DFT results

* P4 Si1 Sn1 Zn2 in I4̄: SCAN+rVV10 formation energy -0.29 eV per atom
* Ir1 O6 Pd1 Rh1 in P3̄1c: r²SCAN formation energy -0.69 eV per atom